Calculated properties

When Pd6CuAs (I4/mmm) is calculated with PBEsol+DMFT, the electronic heat capacity coefficient γ is 6.608 mJ/(mol K²). When amorphous Si81B19 oxynitride with 6% N is calculated with r2SCAN+rVV10 (remark: a learned potential made the glass), the vibrational entropy at 300 K is 1.62 k_B per atom and the zero-point energy is 110 meV/atom. When a Hf2Ni2Au(100) slab (P4/mbm) (3.5 Å film) is calculated with PBEsol+DMFT, the electronic heat capacity coefficient γ is 13.285 mJ/(mol K²). When W–Al–Hf–Si glass (45 at.% W, 25 at.% Al, 15 at.% Hf and 15 at.% Si) is calculated with r2SCAN (remark: a learned potential made the glass; some cells are partly ordered), the vibrational entropy at 300 K is 3.79 k_B per atom and the zero-point energy is 37.4 meV/atom. We ran r2SCAN on YPd3Ge2 (P6_3/mmc) and found that its energy above hull is 60 meV/atom, its cohesive energy is 4.78 eV/atom, its states at Fermi level is 0.42 per eV per atom, its unenhanced Sommerfeld coefficient is 5.94 mJ/(mol K²) and its density is 8.78 g/cm³. When VPt3Zn2 (P4/mmm) is calculated with PBEsol+DMFT, the electronic heat capacity coefficient γ is 9.678 mJ/(mol K²). We ran r2SCAN on La3Pt5 (C2/m) and found that its energy above hull is 94 meV/atom, its cohesive energy is 6.13 eV/atom, its states at Fermi level is 0.40 per eV per atom, its unenhanced Sommerfeld coefficient is 7.44 mJ/(mol K²), its density is 12.71 g/cm³ and its formation energy with spin-orbit coupling is -1.054 eV/atom. We ran r2SCAN+rVV10 on AuInSb2 (P2/m) and found that its energy above hull is 86 meV/atom, its cohesive energy is 3.07 eV/atom, its states at Fermi level is 0.46 per eV per atom, its unenhanced Sommerfeld coefficient is 4.28 mJ/(mol K²), its density is 8.87 g/cm³ and its formation energy with spin-orbit coupling is -0.059 eV/atom. We ran PBEsol on AuInS2 (R-3m) and found that its entropy at 298.15 K is 147.04 J/(mol K). We ran r2SCAN+U on La5V2O12 (C2) and found that its isochoric heat capacity (50 K) is 66 J/(mol K), its isochoric heat capacity (100 K) is 173 J/(mol K), its isochoric heat capacity (200 K) is 315 J/(mol K), its isochoric heat capacity (298 K) is 384 J/(mol K), its isochoric heat capacity (600 K) is 446 J/(mol K) and its isochoric heat capacity (1000 K) is 464 J/(mol K). We ran PBEsol+DMFT on antiperovskite ZnCo3N and found that its electronic heat capacity coefficient γ is 41.560 mJ/(mol K²). We ran r2SCAN on Hf5Ru4Cu (P4/mmm) and found that its energy above hull is 20 meV/atom, its cohesive energy is 6.80 eV/atom, its states at Fermi level is 0.33 per eV per atom, its unenhanced Sommerfeld coefficient is 7.8 mJ/(mol K²), its density is 13.39 g/cm³ and its formation energy with spin-orbit coupling is -0.715 eV/atom. We ran r2SCAN on rock salt ScAs (Fm-3m) and found that its mean linear thermal expansion coefficient at 300 K is 10.40 10⁻⁶/K, its mean Grüneisen parameter at 300 K is 1.521, its heat capacity at constant pressure at 300 K is 47.04 J/(mol K) and its entropy at 298.15 K is 58.62 J/(mol K). We ran r2SCAN on Zr2PdGa (P4/mmm) and found that its energy above hull is 119 meV/atom, its cohesive energy is 5.16 eV/atom, its states at Fermi level is 0.89 per eV per atom, its unenhanced Sommerfeld coefficient is 8.40 mJ/(mol K²) and its density is 8.08 g/cm³. We ran r2SCAN+rVV10 on Mn2V3Te8 (C2/m) and found that its energy above hull is 102 meV/atom, its cohesive energy is 3.66 eV/atom, its states at Fermi level is 0.46 per eV per atom, its unenhanced Sommerfeld coefficient is 14.2 mJ/(mol K²), its density is 6.32 g/cm³ and its formation energy with spin-orbit coupling is -0.451 eV/atom. We ran r2SCAN on Ni3CuGa2 (P4/mmm) and found that its energy above hull is 52 meV/atom, its cohesive energy is 4.18 eV/atom, its states at Fermi level is 0.47 per eV per atom, its unenhanced Sommerfeld coefficient is 6.60 mJ/(mol K²) and its density is 9.07 g/cm³.